{"formula": "Li₂Pt₈Cu₅", "sg": "P2/m", "xc": "DFT-r2SCAN", "G [GPa]": 75, "Young's modulus E [GPa]": 200}
{"formula": "HfZr₂S₆", "sg": "C2/m", "xc": "r2SCAN+rVV10", "G [GPa]": 26.1, "Young's modulus E [GPa]": 63.7, "Poisson's ratio (μ)": 0.22, "crystal density [g/cm³]": 4.50, "inverse volume compressibility [GPa]": 29.2, "universal elastic anisotropy (A_U)": 5.4}
{"formula": "Ag₂CdSiTe₄", "sg": "I4̄", "xc": "DFT-r2SCAN", "G [GPa]": 14, "Young's modulus E [GPa]": 39}
{"formula": "NaAsN₂", "sg": "I4̄2d", "xc": "DFT-r2SCAN", "G [GPa]": 60, "Young's modulus E [GPa]": 150}
{"formula": "Li₂HfTeO₆", "sg": "R3", "xc": "DFT-r2SCAN", "G [GPa]": 104, "Young's modulus E [GPa]": 249, "Poisson's ratio (μ)": 0.20, "crystal density [g/cm³]": 6.52, "inverse volume compressibility [GPa]": 138, "universal elastic anisotropy (A_U)": 0.52}
{"formula": "Zr₃Ti₃NiAs₂", "sg": "P6̄2m", "xc": "DFT-r2SCAN", "G [GPa]": 76.7, "Young's modulus E [GPa]": 195, "Poisson's ratio (μ)": 0.27, "crystal density [g/cm³]": 6.61, "inverse volume compressibility [GPa]": 140, "universal elastic anisotropy (A_U)": 0.34}
{"formula": "MnFeAl₁₂", "sg": "Amm2", "xc": "DFT-r2SCAN", "G [GPa]": 70.6, "Young's modulus E [GPa]": 173, "Poisson's ratio (μ)": 0.22, "crystal density [g/cm³]": 3.47, "inverse volume compressibility [GPa]": 104, "universal elastic anisotropy (A_U)": 0.33}
{"formula": "Zr2Ir", "sg": "I4/mcm", "xc": "DFT-r2SCAN", "G [GPa]": 34, "Young's modulus E [GPa]": 93}